With DFT (PBEsol), we obtain for InBP2 [P-4m2] a unit-cell volume (Z = 1) of 70.09 Å³. Calculations on Tl2SnZn2Te4 [C2/m] with hybrid DFT (HSE06) yield a unit-cell volume (Z = 2) of 582.6 Å³. With DFT (r2SCAN), we obtain for Np2Rh2Zn [P4/mbm] a unit-cell volume of 200.6 Å³, a number of atoms in the cell of 10 and a volume per atom of 20.06 Å³. With r2SCAN+rVV10, we obtain for La2FeS4 [Fd-3m] a unit-cell volume (Z = 8) of 1490 Å³. Calculations on NaAcO2 [C2/c] with DFT (r2SCAN) yield a unit-cell volume of 584.0 Å³ and a number of formula units Z of 8. Calculations on LiAl2SiBr11 [P1] with DFT (r2SCAN) yield a unit-cell volume of 561.9 Å³ and a number of formula units Z of 1. With DFT (PBE), we obtain for V10NiSnSb4 [I422] a unit-cell volume of 507.5 Å³, a number of formula units Z of 2 and a volume per atom of 15.86 Å³. With SevenNet-0 (machine-learned potential), we obtain for Sr3Ga2S6 [I4/mmm] a unit-cell volume of 533.5 Å³ and a number of atoms in the cell of 22.